compound  space group  theory  result
GeNi₆Zr₂  P3̄m1  r²SCAN  shear modulus G 38.9 GPa; Young's modulus (Y) 109 GPa; Poisson coefficient 0.40; volumetric mass density 8.45 g/cc; hydrostatic bulk modulus 186 GPa; universal anisotropy index (5G_V/GR + KV/KR − 6) 8.5
B₄BaNi₆  P3̄m1  r²SCAN  shear modulus G 44.9 GPa; Young's modulus (Y) 123 GPa; Poisson coefficient 0.37; volumetric mass density 6.53 g/cc; hydrostatic bulk modulus 157 GPa; universal anisotropy index (5G_V/GR + KV/KR − 6) 4.9
AsCrO₆Sn  P4₂nm  r2SCAN+U  shear modulus G 120 GPa; Young's modulus (Y) 306 GPa; Poisson coefficient 0.28; volumetric mass density 6.10 g/cc; hydrostatic bulk modulus 224 GPa; universal anisotropy index (5G_V/GR + KV/KR − 6) 1.4
Ta3VNi2  Fmm2  r²SCAN  shear modulus G 84 GPa; Young's modulus (Y) 223 GPa
HfNb₂P  Cmcm  r²SCAN  shear modulus G 97.8 GPa; Young's modulus (Y) 248 GPa; Poisson coefficient 0.27; volumetric mass density 9.41 g/cc; hydrostatic bulk modulus 179 GPa; universal anisotropy index (5G_V/GR + KV/KR − 6) 0.09
Fe₆GeS₂Te₆  C222  r²SCAN  shear modulus G 12 GPa; Young's modulus (Y) 30 GPa
NiV₈  I4/mmm  r²SCAN  shear modulus G 58 GPa; Young's modulus (Y) 158 GPa
F₁₀SrTi₂  C2/c  r²SCAN  shear modulus G 24.0 GPa; Young's modulus (Y) 62.8 GPa; Poisson coefficient 0.31; volumetric mass density 3.71 g/cc; hydrostatic bulk modulus 54.2 GPa; universal anisotropy index (5G_V/GR + KV/KR − 6) 1.7
LaScP  I4/mmm  r²SCAN  shear modulus G 38.2 GPa; Young's modulus (Y) 97.3 GPa; Poisson coefficient 0.27; volumetric mass density 5.00 g/cc; hydrostatic bulk modulus 70.7 GPa; universal anisotropy index (5G_V/GR + KV/KR − 6) 0.28
AsLaPRu₂  I4mm  r²SCAN  shear modulus G 63.4 GPa; Young's modulus (Y) 161 GPa; Poisson coefficient 0.27; volumetric mass density 8.07 g/cc; hydrostatic bulk modulus 105 GPa; universal anisotropy index (5G_V/GR + KV/KR − 6) 1.4
V3Mn3Si2  R3m  r²SCAN  shear modulus G 113 GPa; Young's modulus (Y) 286 GPa
AlNiSi₂Sr  I4̄m2  r²SCAN  shear modulus G 63.6 GPa; Young's modulus (Y) 155 GPa; Poisson coefficient 0.22; volumetric mass density 4.33 g/cc; hydrostatic bulk modulus 92.6 GPa; universal anisotropy index (5G_V/GR + KV/KR − 6) 0.09
AgAs₂Nd  Pnma  r²SCAN  shear modulus G 46.2 GPa; Young's modulus (Y) 116 GPa; Poisson coefficient 0.26; volumetric mass density 7.61 g/cc; hydrostatic bulk modulus 80.1 GPa; universal anisotropy index (5G_V/GR + KV/KR − 6) 0.18
NaP₂RbZn₂  P3̄m1  r²SCAN  shear modulus G 30.2 GPa; Young's modulus (Y) 73.4 GPa; Poisson coefficient 0.21; volumetric mass density 3.64 g/cc; hydrostatic bulk modulus 36.8 GPa; universal anisotropy index (5G_V/GR + KV/KR − 6) 1.8
Ba₂CuPtZn₆  R3̄m  r²SCAN  shear modulus G 17.2 GPa; Young's modulus (Y) 47.1 GPa; Poisson coefficient 0.37; volumetric mass density 7.05 g/cc; hydrostatic bulk modulus 61.9 GPa; universal anisotropy index (5G_V/GR + KV/KR − 6) 8.4
La₂N₂Pt  I4/mmm  r²SCAN  shear modulus G 56.5 GPa; Young's modulus (Y) 148 GPa; Poisson coefficient 0.31; volumetric mass density 9.31 g/cc; hydrostatic bulk modulus 126 GPa; universal anisotropy index (5G_V/GR + KV/KR − 6) 0.61